DFT results

Calculations on Hf2Zr2C3 (C2/c, no. 15) with DFT (PBEsol) yield a square-wire resistivity ρ (w = 8 nm, T = 300 K) of 40.7 uOhm cm.
With r²SCAN+rVV10 with HSE06 band edges, we obtain for ZrS2/PdSe2 bilayer a conduction band offset (ZrS2 relative to PdSe2) of -1.19 eV.
With rev-vdW-DF2, we obtain for Cl substituting for O (site 1 of 2) in Cu4O3 (I41/amd) (1 in 12) a density of states within about 0.4 eV of the Fermi energy of 0.510 states/eV per atom, a spin polarization ratio near the Fermi energy of -3.41 %, a total spin moment m_s of the cell of 1.756 μB and a largest local spin magnetic moment μ_spin of 0.147 μB.
Calculations on electrons as charge carriers in LaScO3 (R-3c, no. 167) with r²SCAN + spin-orbit coupling yield a Seebeck coefficient (1e+18 cm⁻³ doping, 900 K) of -837 μV K⁻¹, a Seebeck coefficient (1e+19 cm⁻³ doping, 900 K) of -638 μV K⁻¹, a Seebeck coefficient (1e+20 cm⁻³ doping, 900 K) of -440 μV K⁻¹ and a Seebeck coefficient (1e+21 cm⁻³ doping, 900 K) of -244 μV K⁻¹.
With DFT (r2SCAN), we obtain for SrZnCr2O8 (R-3, no. 148) (300 K) a frequency below which phonons contribute 50% of κ_L in 100 nm grains of 60 cm-1 and a frequency below which phonons contribute 90% of κ_L in 100 nm grains of 286 cm-1.
Calculations on MnN2F2 (C2/m, no. 12) with r²SCAN+rVV10 yield a principal EFG component V_zz at the Mn site of 5.39 ×10²¹ V/m², an asymmetry parameter of the electric field gradient at Mn of 0.01, a Mn quadrupolar coupling constant C_Q (absolute value) of 43.0 MHz, a frequency of the uppermost Mn NQR line of 12.9 MHz, a principal EFG component V_zz at the N site of -11.4 ×10²¹ V/m² and an asymmetry parameter of the electric field gradient at N of 0.01.
Calculations on a (10-3)-oriented K2NdP2S7 surface (P21/c, no. 14) (terminated by KS (out of K4S8), with a half layer of S, PS, Nd, P, a half layer of S, K3S7 (out of K4S8) and 2 S beneath) with r²SCAN+rVV10 yield a displacement of surface sulfur atoms away from the middle of the slab of -0.13 Å and a displacement of surface potassium atoms away from the middle of the slab of -0.42 Å.
With DFT (r2SCAN), we obtain for AgCuV2O6 (C2/c, no. 15) an energy above the hull (EAH) of 23 meV per atom, a cohesion energy of 5.20 eV per atom and a ρ_calc of 4.50 g/cm3.
Calculations on the (11-20) surface of HgP2 (P63/mmc) (6.6 Å film) with hybrid DFT (HSE06) (remark: doubtful: this k-mesh is coarse for a metal) yield a workfunction of 5.09 eV.
Calculations on CsNaUCl6 (P-31c) with hybrid DFT (HSE06) yield a magnitude of the largest U magnetic moment within atomic spheres of 1.88 μB.
Calculations on CuBiO4 (I-4, no. 82) with DFT (r2SCAN) yield a volume of 14.3 Å^3/atom.
Calculations on Ta5Mn4Ni (P4/mmm) with DFT (r2SCAN) yield an enthalpy of formation of -0.11 eV per atom.
With DFT (r2SCAN), we obtain for PrRu3B2 (P6/mmm, no. 191) a shear modulus μ of 108 GPa, a Young modulus of 279 GPa, a Poisson's coefficient ν of 0.29, a ρ_calc of 9.54 g/cm3, a bulk modulus of 227 GPa and a universal anisotropy of 0.03.
Calculations on RaBiO(BO3) (Pnma) with DFT (r2SCAN) yield an enthalpy of formation of -2.36 eV per atom.
With OFR2, we obtain for TiNb4C4 (I4/m, no. 87) a magnetization M of 0.00 μB per atom.
With r²SCAN+rVV10, we obtain for TaOF3 (Cmcm) (at 300 K) a cubic anharmonic force as a percentage of the harmonic force at classical thermal displacements of 16, a percent of heat-carrying phonon scattering due to four-phonon processes of 17 and a wave-like tunneling share of κ_L in percent of 8.
With DFT (r2SCAN), we obtain for Ir2FeSi (P4/mmm) a magnetization M of 0.00 μB per atom.
Calculations on Sc2MnZn6 (P-3m1) with DFT (r2SCAN) yield a volume of 16.3 Å^3/atom.
With r²SCAN+rVV10 shifted to the HSE06 gap, we obtain for NaSrI2Br (P21/m) an index of refraction at 589 nm along a principal axis tilted 33° from a of 1.84, a real part of the refractive index for E ∥ b at 589 nm of 1.85 and an index of refraction at 589 nm for light polarized 30° from the c-axis of 1.86.
Calculations on Rb2NaMoF6 (Fm-3m, no. 225) with r²SCAN+U yield an energy above the hull (EAH) of 0.0 meV per atom and a ρ_calc of 4.19 g/cm3. Experimentally, it has a density of 4.13 g/cm³ (elpasolite, powder).
With DFT (PBEsol), we obtain for Sr2YScPd4Zn4 (C2/m) an enthalpy of formation of -0.60 eV per atom.
With sX-LDA, we obtain for Ag6Si2O7 (C2/m, no. 12) a calculated direct band gap of 1.481 eV.
Calculations on CsNa2VS4 (I-42m, no. 121) with DFT (r2SCAN) yield a ρ_calc of 2.63 g/cm3, a decomposition energy (negative if stable) of 41 meV per atom and a cohesion energy of 3.69 eV per atom.
With RPA+ on HSE06's orbitals, we obtain for interstitial Ag diffusion in zincblende BN (q=+1) (remark: this method missed its lab check) a three-dimensional diffusion barrier of 1.42 eV.
Calculations on a sheet of W2Mo3S2Se8 (Cm) (1 layer) with PET-MAD-S 1.6+D3(BJ) (machine-learned potential) yield an energy of cleavage of 0.45 J m⁻².
With hybrid DFT (HSE06), we obtain for substitutional Na on the Li site (NaLi) in LiSr3NbO6 (R-3c, no. 167) (sublattice concentration 1/4) a calculated maximum gap around the Fermi energy of 4.900 eV and a calculated energy of the lowest unoccupied state relative to the highest occupied state of 4.900 eV.
Calculations on ScNi3Ga2 (P63/mmc, no. 194) with DFT (r2SCAN) yield a plasma frequency along the a axis of 5.0 eV and a c-axis plasma frequency of 3.2 eV.
Calculations on Ba2MnSbO6 (I4/mmm, no. 139) with r²SCAN+U yield a B/G of 1.54, a P-wave velocity V_P of 6.10 km/s, a transverse wave speed c_T of 3.60 km/s, a Debye sound velocity v_D of 3.99 km/s, a θ_Debye of 499 K and a minimum lattice thermal conductivity κ_min of 1.3 W m-1 K-1.
Calculations on SrPdIrO6 (P-31c, no. 163) (600 K) with DFT (r2SCAN) yield a cubic anharmonic force as a percentage of the harmonic force at classical thermal displacements of 20, a percent of heat-carrying phonon scattering due to four-phonon processes of 10 and a wave-like tunneling share of κ_L in percent of 9.
With r²SCAN+U, we obtain for Ca3CoNb2O9 (P21/c, no. 14) a 11 component of the elastic stiffness tensor in Voigt notation of 278 GPa, a 12 component of the elastic stiffness tensor in Voigt notation of 107 GPa, a 13 component of the elastic stiffness tensor in Voigt notation of 91.3 GPa, a 22 component of the elastic stiffness tensor in Voigt notation of 252 GPa, a 23 component of the elastic stiffness tensor in Voigt notation of 107 GPa and a 33 component of the elastic stiffness tensor in Voigt notation of 287 GPa.
Calculations on wurtzite-derived Zn2PN3(100) grown on ferroelectric orthorhombic HfO2(210) with r²SCAN+rVV10 yield a separation work of 1.72 J m⁻², a shortest interatomic distance across the interface of 1.94 Å and an interface dipole of 0.199 eV.
Calculations on Ta6NbW2 (C2/m, no. 12) with DFT (r2SCAN) (remark: metallic, and in good metals electrons carry most of the heat) yield a B/G of 3.08, a P-wave velocity V_P of 4.38 km/s, a transverse wave speed c_T of 2.08 km/s, a Debye sound velocity v_D of 2.34 km/s, a θ_Debye of 269 K and a minimum lattice thermal conductivity κ_min of 0.70 W m-1 K-1.